DFT results

When Cr₂MgO₆ (Amm2) is calculated with hybrid DFT (HSE06), the maximum absolute local magnetic moment on Cr (atomic-sphere integration) is 0.87 μB and the maximum absolute local magnetic moment on O (atomic-sphere integration) is 0.15 μB. When F₈Fe₄Li₂O₃ (P1̄) is calculated with hybrid DFT (HSE06), the maximum absolute local magnetic moment on Fe (atomic-sphere integration) is 3.98 μB and the maximum absolute local magnetic moment on F (atomic-sphere integration) is 0.13 μB.